Computed values

strontium scandium plutonium oxide SrScPuO6 [P-31c, No. 163]
functional: r2SCAN+U
mean Bader charge (Sr): 1.71 e
mean Bader charge (Sc): 2.09 e
mean Bader charge (Pu): 2.74 e
mean Bader charge (O): -1.09 e

Al2CuSe3S [P1, No. 1]
functional: r²SCAN
mean Bader charge (Cu): 0.58 e
mean Bader charge (Al): 2.25 e
mean Bader charge (Se): -1.22 e
mean Bader charge (S): -1.40 e

strontium chromium fluoride SrCrF5 [C2/c, No. 15]
functional: r2SCAN+U
mean Bader charge (Sr): 1.75 e
mean Bader charge (Cr): 2.08 e
mean Bader charge (F): -0.77 e

PdTiSe2 [P21/c]
functional: r2SCAN+rVV10
mean Bader charge (Pd): -0.31 e
mean Bader charge (Ti): 1.62 e
mean Bader charge (Se): -0.65 e

Ba5GeSi2 [I4/mcm]
functional: r²SCAN
mean Bader charge (Ba): 1.08 e
mean Bader charge (Ge): -2.20 e
mean Bader charge (Si): -1.60 e

BaOHBr [Pnma, No. 62]
functional: r²SCAN
mean Bader charge (Ba): 1.60 e
mean Bader charge (O): -1.33 e
mean Bader charge (H): 0.53 e
mean Bader charge (Br): -0.81 e

scandium chromium fluoride ScCrF6 [Fm-3m, No. 225]
functional: r2SCAN+U
mean Bader charge (Sc): 2.29 e
mean Bader charge (Cr): 2.12 e
mean Bader charge (F): -0.74 e

cobalt rhodium sulfide Co3RhS6 [R-3, No. 148]
functional: r²SCAN
mean Bader charge (Co): 0.80 e
mean Bader charge (Rh): 0.60 e
mean Bader charge (S): -0.50 e